scandium gallium molybdenum oxide ScGaMoO6 [P42nm, #102] | r2SCAN | Mo 4d orbital occupancy per atom: 3.3 | centroid of the occupied Mo 4d PDOS (E_VBM = 0): -4.64 eV | O 2p orbital occupancy per atom: 4.9 | centroid of the occupied O 2p PDOS (E_VBM = 0): -2.69 eV
strontium palladium arsenide Sr2Pd6As3 [P-62m, #189] | r2SCAN | Pd 4d orbital occupancy per atom: 9.4 | occupied Pd 4d band center relative to the Fermi level: -2.98 eV | As 4s orbital occupancy per atom: 1.7 | occupied As 4s band center relative to the Fermi level: -11.65 eV | As 4p orbital occupancy per atom: 3.8 | occupied As 4p band center relative to the Fermi level: -3.79 eV
LaAgIn2 intermetallic [Cmcm, #63] | r2SCAN | La 5d orbital occupancy per atom: 2.0 | occupied La 5d band center relative to the Fermi level: -1.85 eV | La 4f orbital occupancy per atom: 0.1 | occupied La 4f band center relative to the Fermi level: -1.30 eV | Ag 4d orbital occupancy per atom: 9.7 | occupied Ag 4d band center relative to the Fermi level: -5.22 eV
SrB3O4(OH)3 [P21/c, #14] | r2SCAN | H 1s orbital occupancy per atom: 0.4 | centroid of the occupied H 1s PDOS (E_VBM = 0): -5.96 eV | B 2p orbital occupancy per atom: 1.1 | centroid of the occupied B 2p PDOS (E_VBM = 0): -4.92 eV | O 2p orbital occupancy per atom: 5.0 | centroid of the occupied O 2p PDOS (E_VBM = 0): -2.78 eV
NdPt2Ge2 [I4/mmm] | r2SCAN | Ge 4p orbital occupancy per atom: 2.9 | occupied Ge 4p band center relative to the Fermi level: -4.07 eV
Ag2AlTeSe4 [P1] | r2SCAN+rVV10 | Ag 4d orbital occupancy per atom: 9.8 | occupied Ag 4d band center relative to the Fermi level: -3.80 eV | Al 3p orbital occupancy per atom: 1.7 | Te 5s orbital occupancy per atom: 1.9 | occupied Te 5s band center relative to the Fermi level: -11.30 eV | Te 5p orbital occupancy per atom: 3.6
Li3Nd2(BO3)3 [P21/c] | r2SCAN | Nd 5d orbital occupancy per atom: 1.1 | centroid of the occupied Nd 5d PDOS (E_VBM = 0): -3.01 eV | B 2p orbital occupancy per atom: 1.0 | centroid of the occupied B 2p PDOS (E_VBM = 0): -4.30 eV | O 2p orbital occupancy per atom: 5.0 | centroid of the occupied O 2p PDOS (E_VBM = 0): -2.53 eV
titanium iridium aluminum boride Ti2Ir5AlB2 [P4/mbm, #127] | r2SCAN | B 2p orbital occupancy per atom: 2.6 | occupied B 2p band center relative to the Fermi level: -6.12 eV
Mg14ZrV intermetallic [Amm2, #38] | r2SCAN | Zr 4d orbital occupancy per atom: 3.8 | occupied Zr 4d band center relative to the Fermi level: -1.17 eV | V 3d orbital occupancy per atom: 4.1 | occupied V 3d band center relative to the Fermi level: -1.11 eV
SrSb2S4 [P21/c, #14] | r2SCAN+rVV10 | Sb 5s orbital occupancy per atom: 1.8 | centroid of the occupied Sb 5s PDOS (E_VBM = 0): -8.25 eV | Sb 5p orbital occupancy per atom: 2.4 | S 3p orbital occupancy per atom: 4.8 | centroid of the occupied S 3p PDOS (E_VBM = 0): -2.52 eV
ScZr5Ni6 intermetallic [Immm, #71] | r2SCAN | Sc 3d orbital occupancy per atom: 1.9 | occupied Sc 3d band center relative to the Fermi level: -2.28 eV | Zr 4d orbital occupancy per atom: 3.2 | occupied Zr 4d band center relative to the Fermi level: -2.35 eV | Ni 3d orbital occupancy per atom: 8.8 | occupied Ni 3d band center relative to the Fermi level: -2.18 eV
Y2Pt9In intermetallic [P4/mmm, #123] | r2SCAN | Y 4d orbital occupancy per atom: 2.2 | occupied Y 4d band center relative to the Fermi level: -3.35 eV | Pt 5d orbital occupancy per atom: 9.0 | occupied Pt 5d band center relative to the Fermi level: -3.05 eV | In 5s orbital occupancy per atom: 1.2 | occupied In 5s band center relative to the Fermi level: -6.22 eV